Computed values

Calculations on CaSe3 in Pc with r2SCAN meta-GGA yield a unit cell volume of 209.8 Å³, a number of atoms in the cell of 8 and a volume per atom of 26.23 Å³.